r2SCAN run on Pd2PtAgAu4 in No. 123 finished: shear modulus = 35.6 GPa, Young's modulus = 99.6 GPa, Poisson ratio = 0.40, density = 16.4 g/cm³, hydrostatic bulk modulus = 166 GPa, universal anisotropy index = 1.4